DFT results

At the r²SCAN shifted to the HSE06 gap level, tetragonal Cu₃GdPb₂Sr₂O₈ [P4/mmm] shows a calculated absorption onset energy minus bandgap of 0.03 eV, a direct-transition absorption onset at α = 10 × 10⁴ cm⁻¹ of 2.92 eV, a direct-transition absorption coefficient α(589 nm) of 0.00 per μm and an ideal solar conversion efficiency of a 0.5 micron thick PV cell without phonon-assisted absorption of 15.1 %. According to r²SCAN, Hf3TiC2N2 [P4mm] has an average volume per atom of 11.6 Å³ per atom. At the r²SCAN+rVV10 shifted to the HSE06 gap level, tetragonal ZnK₂GeS₄ [I4̄] shows an ordinary index no at 589 nm (E ⊥ c) of 2.26 and an index of refraction along c at a wavelength of 589 nm of 2.12. According to HSE06, a (010)-oriented orthorhombic ordered Sc₀.₅Al₀.₅N surface [Pmc2₁] (ScN termination above Al, from the bulk band edges) has a surface electron affinity χ of 0.11 eV. At the r²SCAN+rVV10 level, monoclinic Na₂RbCsBr₄ [P2/m] shows an E_f of -1.86 eV atom⁻¹. At the HSE06 with spin–orbit coupling level, monoclinic BiTe₂ [C2/m] shows a Seebeck coefficient S (undoped, DOS scattering, 300 K) of -201 μV K⁻¹, a Seebeck coefficient S (undoped, DOS scattering, 600 K) of -104 μV K⁻¹ and a Seebeck coefficient S (undoped, DOS scattering, 900 K) of -64 μV K⁻¹. At the r²SCAN level, cubic NiFe₄Ta [F4̄3m] shows a site-projected magnetic moment of Ta of -0.64 Bohr magnetons, a site-projected magnetic moment of Fe of 2.42 Bohr magnetons and a site-projected magnetic moment of Ni of 0.69 Bohr magnetons. According to r²SCAN, orthorhombic InTaTe₂O₈ [Pca2₁] has an EFG tensor eigenvalue Vzz for In of -5.08 ×10²¹ V/m², an In quadrupolar asymmetry parameter ηQ of 0.40, a magnitude of the In quadrupole coupling constant of 94.8 MHz, a highest zero-field quadrupole resonance frequency of the In nuclei of 15.6 MHz, an EFG tensor eigenvalue Vzz for Ta of 24.9 ×10²¹ V/m² and a Ta quadrupolar asymmetry parameter ηQ of 0.12. At the r²SCAN level, rhombohedral Ru₄Ti₃Si [R3̄m] shows an EFG tensor eigenvalue Vzz for Si of 0.01 ×10²¹ V/m². At the r²SCAN+rVV10 level, monoclinic MgYCsSe₃ [P2₁/m] shows a conduction-band effective mass along b of 0.30 m0, a me* at 2° from a of 0.82 m0 and an effective electron mass at 2° to the ab-plane normal of 4.5 m0. According to ωB97X, trigonal HgCdBeSe₃ [P3m1] (+0.5% (0001) biaxial strain) has a calculated smallest direct gap of 5.604 eV. At the r²SCAN level, rhombohedral BaSeF₆ [R3̄m] shows a K/G of 2.31, a P-wave velocity VP of 4.36 km/s, a speed of sound (transverse waves) of 2.28 km/s, a mean acoustic wave velocity of 2.55 km/s, a T_Debye of 309 K and a lower limit of lattice thermal conductivity of 0.82 W/m-K. According to r²SCAN+rVV10, Al(111) on Ni2Si(210) (Co2Si structure) (remark: this method failed its lab check) has a work of interfacial separation per unit area of 2.92 J m-2, an adhesion work (no more than twice the surface energy of the metal) of 2.06 J m-2 and a Young–Dupré contact angle of 0 degrees. According to r²SCAN+rVV10, F4̄3m InAs (110) covered by F4̄3m CdSe (110) has a valence band discontinuity ΔEv (positive if higher in the film) of -0.70 eV. At the r²SCAN+rVV10 with HSE06 band edges level, F on Se's site in Cd2TeSe [I-42d] shows a (+/-) thermodynamic transition level above the valence band edge of 1.28 eV and a (+/-) thermodynamic transition level below the conduction band edge of 0.19 eV. According to r²SCAN+rVV10 with HSE06 band edges, a Ca-site vacancy (V_Ca) in trigonal Ca₂SrSe₃ [P3̄m1] has a no. of unpaired e⁻ (charge -1) of 1 and a no. of unpaired e⁻ (charge -2) of 0.00. At the r²SCAN level, monoclinic FeCsI₃ [C2/m] shows an average volume per atom of 44.1 Å³ per atom. At the r²SCAN shifted to the HSE06 gap level, orthorhombic CuPbO₂Cl [Cmcm] shows a calculated absorption onset energy minus bandgap of 0.20 eV, a direct-transition absorption onset at α = 10 × 10⁴ cm⁻¹ of 2.04 eV, a direct-transition absorption coefficient α(589 nm) of 11 per μm and an ideal solar conversion efficiency of a 0.5 micron thick PV cell without phonon-assisted absorption of 19.6 %. According to HSE06, Cu vacancy in CuAsO4 [C2/m] has a (2+/0) thermodynamic transition level above the valence band edge of 0.89 eV, a (2+/0) thermodynamic transition level below the conduction band edge of 1.26 eV, a (0/-) thermodynamic transition level above the valence band edge of 2.02 eV and a (0/-) thermodynamic transition level below the conduction band edge of 0.12 eV. At the r²SCAN level, a (001)-oriented monoclinic Sn₄InNb₆Hf₄C₈ surface [P2/m] shows a γ_surf of 0.30 J m-2. According to r²SCAN with spin–orbit coupling, Pb3GaCl7 [C2/m] has a spin splitting ΔEVB of 0.00 meV, a linear-in-k valence-band spin-splitting parameter of 0.00 eV Å, a conduction-electron spin splitting of 0.00 meV and a k-linear conduction-band spin-splitting coefficient of 0.00 eV Å. At the r²SCAN level, monoclinic Os₂BaO₈ [C2/m] shows an average osmium spin moment with its induced spin polarisation included of 0.90 Bohr magnetons. According to BLYP, tetragonal MgSr₂Ba [P4/mmm] has an average volume per atom of 50.1 Å³ per atom. At the HSE06 level, As vacancy in CuPt-ordered Ga2AsP [R3m] (remark: further charges may be stable) shows a (+/0) thermodynamic transition level above the valence band edge of 0.78 eV, a (+/0) thermodynamic transition level below the conduction band edge of 1.07 eV, a (0/-) thermodynamic transition level above the valence band edge of 0.84 eV, a (0/-) thermodynamic transition level below the conduction band edge of 1.01 eV, a (-/2-) thermodynamic transition level above the valence band edge of 1.49 eV and a (-/2-) thermodynamic transition level below the conduction band edge of 0.37 eV.